crystal; symmetry; functional; remark; result
MoFe2Rh; I4/mmm; BEEF-vdW; doubtful; "cell volume 106.8 Å³; number of atoms in the cell 8; volume per atom 13.34 Å³"
SrGeF4; P4/nmm; r2SCAN+rVV10; -; "unit cell volume 168.6 Å³; number of atoms in the cell 12"
Hf2TiRu3Fe3Si3; Imm2; r2SCAN; -; unit cell volume (24 atoms) 316.9 Å³
ErCo6Si6; P6/mmm; PBE; -; "unit cell volume 160.0 Å³; number of formula units Z 1"